- O2SeY2 (No. 164): the Wannier-Mott model (on r²SCAN's masses and permittivity) binding energy of the exciton by the Wannier-Mott model 0.152 eV, radius of the exciton by the Wannier-Mott model 9.3 Å